First-principles data

r²SCAN+rVV10 run on zinc-blende InP [F-43m], interstitial O finished: binding energy for single-O insertion = 1.34 eV, V(host + one O atom) − V(host) = 12.6 Å3, difference in total cell magnetic moment (with minus without one interstitial O atom) = 0.00 μB
r²SCAN+U run on LiLa₂FeO₆ [R3̄], oxygen self-interstitial finished: binding energy for single-O insertion = -1.48 eV, V(host + one O atom) − V(host) = 15.8 Å3, difference in total cell magnetic moment (with minus without one interstitial O atom) = 0.00 μB, magnitude of the relaxation volume of a single O interstitial = 15.76 Å3